Simulation summary

r²SCAN predicts that Mg3In11 in Immm, #71 has a calculated bandgap of 0.00 eV.
PBEsol predicts that neutral antisite Zr on the Hf sublattice in HfZrInAl in P4mm, #99 (relative to the pure elements, supercell of 32 atoms) has a defect formation energy of -0.26 eV.